DFT results

Compound; Space group; Method; Result
Y2MnIr4Si3; P-4m2; DFT-r2SCAN; "density of states at the Fermi level with spin-orbit coupling 0.43 per eV per atom; cohesive energy including spin-orbit coupling 6.14 eV/atom"
Pt2ZnGa2; P-3m1; DFT-r2SCAN; density of states at the Fermi level with spin-orbit coupling 0.28 per eV per atom
Ru5AuGa6; Immm; DFT-r2SCAN; density of states at the Fermi level with spin-orbit coupling 0.29 per eV per atom
orthorhombic Re2P; Pnma, #62; DFT-r2SCAN; density of states at the Fermi level with spin-orbit coupling 0.44 per eV per atom